Computed values

| crystal | space group | functional | formation energy [eV per atom] |
|---|---|---|---|
| FeB$_2$ | Pmmn | DFT (PBEsol) | -0.33 |
| ZrCoSr$_2$O$_6$ | Fm$\bar{3}$m | r²SCAN+U | -2.78 |
| Al$_5$Mg | P1 | r2SCAN meta-GGA | 0.06 |
| Rh$_5$RuLa$_8$ | I$\bar{4}$ | r2SCAN meta-GGA | -0.65 |